[r²SCAN+rVV10 with HSE06 band edges] SrCa₃Te₄ (No. 65), La dopant on a Sr site: E(+/0) - E_VBM = 2.25 eV, E_CBM - E(+/0) = 0.06 eV
[r²SCAN] Ba₂Ni₇P₄ (No. 31): NN Ni–P separation = 2.16 angstrom, NN Ba–P separation = 3.19 angstrom
[r²SCAN+rVV10] Fe₂S₃ (iron sesquisulfide) (No. 36): K_0 = 29 GPa
[PET-OMat-S (machine-learned potential)] Mn₂B₃ (No. 194) (remark: without LO-TO splitting): highest Γ-point phonon frequency = 802 1/cm
[r²SCAN+rVV10] B₂S₂O₉ (No. 5): upper bound on the polarization switching barrier = 157 meV atom⁻¹, polar double-well depth (upper bound) = 59.6 meV atom⁻¹, upper bound on the ideal switching field = 2676 MV/cm, E_nonpolar − E_polar = 59.6 meV atom⁻¹
[r²SCAN+rVV10] InSn2Te3 (Immm): total DOS at the Fermi energy calculated with SOC = 0.38 per eV per atom
[r²SCAN] CaAu₄Zn₆ (No. 187): 5d orbital population per Au atom (occupied states) = 9.8, Au 5d-band center vs. E_F (occupied states) = -5.10 eV, 3d orbital population per Zn atom (occupied states) = 10, Zn 3d-band center vs. E_F (occupied states) = -7.60 eV
[r²SCAN+U] InCrTeO₆ (No. 163): net magnetic moment μ = 0.0 Bohr magnetons per atom
[OFR2] Fe₇Ga (No. 139), +3% isotropic strain within the (110) plane: net magnetic moment μ = 2.1 Bohr magnetons per atom
[r²SCAN] LaIr₂Al₁₀ (No. 63): mean Bader basin volume V_Bader of La = 20.9 Å³, mean Bader basin volume V_Bader of Ir = 38.5 Å³, mean Bader basin volume V_Bader of Al = 11.6 Å³
[HSE06 on a learned potential's paths] pyrochlore lutetium dititanate (No. 227), Lu vacancy hopping, ion charge: 3, path: the easiest: barrier height for migration = 2.04 eV
[r²SCAN] Ba₂NiCuN (No. 123): L* = 71, colour parameter a* = -1, colour coordinate b* = 1, chroma in the CIE L*a*b* colour space = 1
[r²SCAN shifted to the HSE06 gap] Ca₃SbBO₃ (No. 194): RI at 589 nm (polarization ⊥ c) = 2.47, refractive index along the c axis at 589 nm = 2.36
[r²SCAN+rVV10 with HSE06 band edges] vertical W₀.₅Mo₀.₅Te₂/WSTe heterostructure of monolayers: CBM of W0.5Mo0.5Te2 relative to WSTe = -0.626 eV
[HSE06] K₂H₂P₂O₆·2H₂O (No. 14): calculated smallest direct gap = 6.84 eV, calculated band gap in the presence of spin-orbit coupling = 6.83 eV
[HSE06] CsBa2O6At (R-3): lowest zone-centre optic mode frequency (negative when imaginary) = 63.38 1/cm
[r²SCAN with HSE06 band edges] AgTaO₃ (silver tantalate) (No. 167), Ag antisite on the Ta site, reservoirs: phases into which the host would decompose: formation energy E_f of the defect with charge -4 for a Fermi level at the top of the valence band = 8.71 eV
[r²SCAN] Y2TiRh5B2 (P4/mbm): imaginary dielectric function ε_2 (interband only) at 3 eV = 18, imaginary dielectric function ε_2 (interband only) at 5 eV = 11
[r²SCAN+U] PbIn₂CrF₈ (No. 2): μ_Cr = 3.03 Bohr magnetons
[r²SCAN] WRh₅ (No. 65): average net Bader charge per W atom = 1.19 e, average net Bader charge per Rh atom = -0.24 e
[r²SCAN with HSE06 band edges] Ag₂MgSnS₄ (No. 82), Al dopant on a Mg site, defect formation energy minimized over growth conditions (remark: further charges may be stable): E_form (E_F at midgap) = 0.31 eV
[r²SCAN+rVV10] Ge3Se4 (P-3m1): formation energy per atom = -0.2 eV per atom
[r²SCAN+rVV10] cubic TiRu(110) on a cubic CdS(110) substrate: shortest interfacial contact distance = 2.44 angstrom, interfacial dipole energy = 0.40 eV
[r²SCAN0] GaAl₅Sb₆ (No. 146), neutral Sb antisite on the Al site (site 2 of 3), simulation box of 48 atoms: calculated maximum gap around the Fermi energy = 1.425 eV, calculated E_LUMO − E_HOMO = 1.425 eV
[r²SCAN+U+rVV10 shifted to the HSE06 gap] MnAlCl₆ (No. 5): calculated energy difference ΔE (absorption onset minus band gap) = 0.14 eV, energy at which direct absorption first reaches 10 per micrometre = 2.48 eV, optical absorption coefficient for vertical transitions at a wavelength of 589 nm = 0.00 per μm, theoretical maximum power conversion efficiency of a 0.5 μm thick solar cell from direct absorption = 17.9 %
[SOGGA11] BaRhZn2 (R3m), on the lattice of BaRhCu2: calculated band gap E_g = 0.0 eV
[PBE+D3] calcite CaCO3 (R-3c): formation energy per atom = -2.3 eV per atom; vs lab value: formation enthalpy = -1206.9 kJ/mol (298 K)
[r²SCAN] Eu₂Ge (No. 62): μ_Ge = -0.20 Bohr magnetons
[r²SCAN] Ti₄GeN₃ (No. 194): ħω_ph at 50% of cumulative ρ(77 K) = 21 meV
[sX-LDA] Cd6SSe4Te (P3m1): calculated band gap E_g = 0.0 eV
[r²SCAN] La₂Nb₂O₅Se₂ (No. 139) (remark: metallic, and in good metals electrons carry most of the heat): Pugh's ratio B/G = 2.16, v_l = 5.52 km s⁻¹, shear sound velocity = 2.95 km s⁻¹, average sound velocity = 3.30 km s⁻¹, Debye temp. = 375 K, lower limit of lattice thermal conductivity = 0.93 W/m·K
[r²SCAN with HSE06 band edges] CaAl₄O₇ (CA2) (No. 15), native Al interstitial (remark: further charges may be stable): E(3+/+) - E_VBM = 4.19 eV, E_CBM - E(3+/+) = 1.64 eV